Calculated properties

Task: estimate the GGA-PBE result for TaGe (F-43m, no. 216).
Answer: conventional cell volume 200.9 Å³ and number of atoms in the cell 8

Task: estimate the GGA-PBEsol result for RbMnP (P4/nmm).
Answer: unit cell volume 159.3 Å³, number of formula units Z 2 and volume per atom 26.56 Å³

Task: estimate the PBE+D4 result for aluminum antimonide (Pa-3, no. 205).
Answer: volume of the conventional unit cell (16 atoms) 421.7 Å³

Task: estimate the r²SCAN result for In6N5P (P3m1, no. 156).
Answer: conventional cell volume (12 atoms) 204.7 Å³

Q: What does r²SCAN give for BaMg2Al (Cmcm)?
A: The unit cell volume is 490.2 Å³ and the number of formula units Z is 4.

Task: estimate the rVV10 result for Hf2ZrS2Se4 (Cm).
Answer: unit cell volume 448.7 Å³ and number of formula units Z 2

Q: What does r²SCAN give for Mg2SnHg2S5 (R3m)?
A: The volume of the unit cell (hexagonal axes, 30 atoms) is 611.2 Å³ and the volume per atom is 20.37 Å³.

Task: estimate the GGA-PBE result for Nb5Ga3 (I4/mcm, no. 140).
Answer: unit cell volume (Z = 4) 544.6 Å³ and volume per atom 17.02 Å³

Task: estimate the r²SCAN result for Y2Pd4P3 (I-4m2, no. 119).
Answer: unit-cell volume (Z = 2) 316.6 Å³ and volume per atom 17.59 Å³

Q: What does optB88-vdW give for Hf3ZrRh2 (P4mm, no. 99)?
A: The volume of the conventional unit cell is 112.9 Å³ and the number of formula units Z is 1.

Task: estimate the r²SCAN result for InB3N4 (Amm2, no. 38).
Answer: cell volume (Z = 2) 157.0 Å³

Task: estimate the optPBE-vdW result for Cr3Fe5 (Cmmm, no. 65) (remark: doubtful).
Answer: unit cell volume 176.5 Å³ and number of atoms in the cell 16

Q: What does LDA give for nisbite (nickel diantimonide)?
A: The conventional cell volume (6 atoms) is 122.0 Å³.

Task: estimate the r2SCAN+D4 result for Li2WO3(TeO3) (P21/c, no. 14).
Answer: unit cell volume (40 atoms) 480.8 Å³

Q: What does PW91 give for Ga2AlNAs2 (Imm2, no. 44)?
A: The unit cell volume is 224.3 Å³, the number of formula units Z is 2 and the volume per atom is 18.69 Å³.

Task: estimate the SevenNet-0 (machine-learned potential) result for GaAlO3 (R3c, no. 161).
Answer: unit cell volume (hexagonal axes) 280.6 Å³ and number of formula units Z 6

Task: estimate the r²SCAN result for NiSn (P63/mmc, no. 194).
Answer: cell volume V (Z = 2) 68.01 Å³ and volume per atom 17.00 Å³

Task: estimate the r²SCAN result for Zn3Sb2 (C2/m).
Answer: volume of the unit cell (Z = 4) 506.9 Å³

Task: estimate the r²SCAN result for SrPb2SnTe4 (R-3m).
Answer: unit cell volume (hexagonal axes) 842.4 Å³ and number of formula units Z 3

Q: What does r²SCAN give for Ru3Co2Ni (P-3m1) (remark: doubtful)?
A: The unit-cell volume (Z = 1) is 74.69 Å³ and the volume per atom is 12.45 Å³.

Q: What does GGA-PBE give for L12 Ni3Pd (Pm-3m, no. 221)?
A: The volume of the conventional unit cell (4 atoms) is 47.99 Å³.

Q: What does r²SCAN give for NiRh2O4 (Fd-3m)?
A: The volume of the conventional unit cell (56 atoms) is 613.8 Å³.

Task: estimate the HSE result for NbTa3CN3 (P3m1, no. 156).
Answer: cell volume (Z = 1) 86.62 Å³

Q: What does PBE+D3(BJ) give for silicon diselenide (Ibam, no. 72)?
A: The cell volume V is 324.2 Å³ and the number of formula units Z is 4.